DFT results

| Crystal | Symmetry | Theory | Result |
|---|---|---|---|
| orthorhombic lanthanum magnesium oxide (La2MgO4) | Cmce | r²SCAN | dimensionless Fröhlich coupling strength for electrons 3.10; e⁻ polaron binding energy 194 meV; m*_pol (electron) 2.1 m_0; α_h 4.73; hole-polaron binding energy E_b 307 meV; ⟨ħω_LO⟩ 59 meV |
| rhombohedral strontium calcium zinc silicide (SrCa2Zn2Si2) | R-3m | r2SCAN+rVV10 | exfoliation energy (E_exf) 63.4 meV Å⁻²; layer exfoliation energy (ΔE_exf) 138 meV per atom; monolayer density of states at the Fermi level 0.40 per eV per atom; single-layer work function Φ 3.23 eV; net moment μ_net of the free-standing layer 1.72 μB per formula unit |